Calculated properties

According to DFT-r2SCAN, Sr6ZnRu2O12 (C2/m) has a volume of the conventional unit cell (42 atoms) of 581.7 Å³. At the HSE06+D3 level, BaGa2Si2O8 (C2/c) shows a volume of the unit cell of 1507 Å³ and a number of formula units Z of 8. According to DFT-PBE, Rb2Sr8Si3S5 (Fmm2) has a cell volume of 2304 Å³ and a number of atoms in the cell of 72. According to r2SCAN+rVV10, SrCa2BiN (P4/mmm) has a unit cell volume (Z = 1) of 124.0 Å³ and a volume per atom of 24.80 Å³. According to DFT-r2SCAN, LiSrN (P42/mmc) has a unit cell volume (6 atoms) of 108.0 Å³. According to DFT-r2SCAN, Lu2NpSc2Pt5 (Cmcm) has a unit-cell volume of 812.8 Å³ and a number of formula units Z of 4. At the r2SCAN+rVV10 level, K2CePuS4 (P2/m) shows a unit-cell volume of 219.2 Å³, a number of atoms in the cell of 8 and a volume per atom of 27.40 Å³. According to r2SCAN+D3(BJ), NbMo2Se4Te2 (P-6m2) has a cell volume V (Z = 1) of 207.2 Å³. According to DFT-PBE, Fe2NiGa (P4/nmm) has a unit cell volume (8 atoms) of 95.36 Å³. At the PET-OMat-S (machine-learned potential) level, YCuAs (P-6m2) shows a cell volume of 57.37 Å³ and a number of formula units Z of 1. According to DFT-r2SCAN, HgTe (F-43m) has a conventional cell volume of 284.8 Å³ and a number of atoms in the cell of 8. According to DFT-r2SCAN, YAgAl2 (R-3m) has a volume of the unit cell (hexagonal axes, Z = 9) of 701.6 Å³ and a volume per atom of 19.49 Å³. At the DFT-r2SCAN level, Tl3Mg2F7 (Cmmm) shows a conventional cell volume of 368.6 Å³, a number of atoms in the cell of 24 and a volume per atom of 15.36 Å³. At the DFT-PBE level, cadmium monosulfide (P63mc) shows a unit cell volume of 520.5 Å³ and a number of atoms in the cell of 20. At the DFT-r2SCAN level, Co13Pt3 (P-6m2) shows a volume of the conventional unit cell (16 atoms) of 187.8 Å³. According to DFT-r2SCAN, VCo3B6 (Amm2) has a unit cell volume (20 atoms) of 151.8 Å³. At the DFT-PBEsol level, GaScO3 (R3) shows a unit cell volume (hexagonal axes, 30 atoms) of 330.4 Å³. At the optB86b-vdW level, Na2MnGe2Se6 (I4/mcm) shows a volume of the unit cell (44 atoms) of 1133 Å³. According to DFT-r2SCAN, Pb3SSe2 (Immm) has a unit-cell volume (Z = 2) of 342.3 Å³. At the PBE+U level, CsGdZnTe3 (P21/m) shows a conventional cell volume of 459.6 Å³, a number of atoms in the cell of 12 and a volume per atom of 38.30 Å³. At the DFT (LDA) level, IrNi2InB (P4/mmm) shows a conventional cell volume (Z = 1) of 61.22 Å³. At the r2SCAN+rVV10 level, MgPNS2 (P41) shows a conventional cell volume of 460.8 Å³ and a number of formula units Z of 4. According to r2SCAN+rVV10, SrYAgSe3 (C2/m) has a unit-cell volume of 619.2 Å³, a number of atoms in the cell of 24 and a volume per atom of 25.80 Å³. At the PET-OMat-S (machine-learned potential) level, Ba2CoMnO5 (P4/mmm) shows a volume of the unit cell (9 atoms) of 130.6 Å³.